CrNiP2Sr (I-4m2), neutral vacant Cr site (Va(Cr)), 25 atoms per supercell | r²SCAN | density of states within about 0.4 eV of the Fermi level: 0.347 states/eV per atom | spin polarisation near the Fermi level: 31.30 % | net spin moment of the cell: 4.019 μB | largest spin moment on one atom: 1.739 μB
GaBi (Cmcm) | r²SCAN+rVV10 | reflectance (450 nm): 84 % | reflectance (550 nm): 86 % | reflectance (633 nm): 87 % | reflectance (650 nm): 87 %